PuB2 (P6/mmm) was studied in r2SCAN, where its total magnetic moment equals 0.00 μB per formula unit.
Within r2SCAN+rVV10, NaSeBr4 (P-1) is found to have a total magnetic moment of 0.00 μB per formula unit.
Within PBEsol, ErScRu2 (P4/mmm) (remark: 4f moments left out) is found to have a total magnetic moment of 0.00 μB per formula unit.
Within PBEsol+SOC, DyCu2Si2 (I4/mmm) (remark: other calculations of this phase find no net moment) is found to have a total magnetic moment of 4.60 μB per formula unit.
CuCd3AlTe5 (C2221) was studied in r2SCAN+rVV10, where its total magnetic moment equals 0.00 μB per formula unit.
Ta8W (I4/mmm) was studied in r2SCAN, where its total magnetic moment equals 0.00 μB per formula unit.
Within r2SCAN+rVV10, KLa3SnTe3 (P21/m) is found to have a total magnetic moment of 0.00 μB per formula unit.
Within optB86b-vdW, FrHgSb (P63/mmc) is found to have a total magnetic moment of 0.00 μB per formula unit.
Co2TiSb (Fm-3m) was studied in r2SCAN, where its total magnetic moment equals 3.0 μB per formula unit.
KBa4Sr3Ir4Ta4O24 (P-43m) was studied in r2SCAN (remark: the magnetic order is undecided), where its total magnetic moment equals 0.92 μB per formula unit.
V2(OH)2C (C2/m) was studied in r2SCAN+D4, where its total magnetic moment equals 0.00 μB per formula unit.
Within r2SCAN, Pt2Sn5 (R-3m) is found to have a total magnetic moment of 0.00 μB per formula unit.
Within WC, Zr2FePd3 (R-3m) (remark: another spin order may be lower) is found to have a total magnetic moment of 1.55 μB per formula unit.
Within PBE, CsPrS2 (P63/mmc) (remark: 4f moments left out) is found to have a total magnetic moment of 0.00 μB per formula unit.
Hf3Ni4As4 (Immm) was studied in r2SCAN+rVV10, where its total magnetic moment equals 0.00 μB per formula unit.
Within r2SCAN+rVV10, ScSeI (Pmmn) is found to have a total magnetic moment of 0.00 μB per formula unit.
Within r2SCAN+U, Sr2FeTaO6 (I4/m) is found to have a total magnetic moment of 0.00 μB per formula unit.
Within r2SCAN, KAuS (Pmma) is found to have a total magnetic moment of 0.00 μB per formula unit.
Within HSE06, BiNi2F9 (P321) (remark: another spin order may be lower) is found to have a total magnetic moment of 2.00 μB per formula unit.
NaSnCl3 (R3c) was studied in r2SCAN, where its total magnetic moment equals 0.00 μB per formula unit.
CeNiC2 (Amm2) was studied in PBEsol, where its total magnetic moment equals 0.00 μB per formula unit.
Within r2SCAN, CuMoF6 (P-3) (remark: doubtful; another spin order may be lower) is found to have a total magnetic moment of 1.35 μB per formula unit.
Within rev-vdW-DF2, TiS2 (Cmce) is found to have a total magnetic moment of 0.00 μB per formula unit.
CsLi(NH2)2 (P6222) was studied in r2SCAN+rVV10, where its total magnetic moment equals 0.00 μB per formula unit.
Within r2SCAN, AgInI4 (I-4) is found to have a total magnetic moment of 0.00 μB per formula unit.
CoSi (Pnma) was studied in LDA, where its total magnetic moment equals 0.00 μB per formula unit.
Within r2SCAN+rVV10, RbAuIn2 (Cmcm) is found to have a total magnetic moment of 0.00 μB per formula unit.
Within PBE, Sc3Ti2VSi3 (Pmmn) is found to have a total magnetic moment of 0.00 μB per formula unit.
Sc3NiCuSi (P21/m) was studied in r2SCAN, where its total magnetic moment equals 0.00 μB per formula unit.
CsCl-type SnTe was studied in r2SCAN, where its total magnetic moment equals 0.00 μB per formula unit.
Within r2SCAN, Y5Cu2Sn (I4/mcm) is found to have a total magnetic moment of 0.00 μB per formula unit.
Na2CaBr4 (Cmmm) was studied in PBE, where its total magnetic moment equals 0.00 μB per formula unit.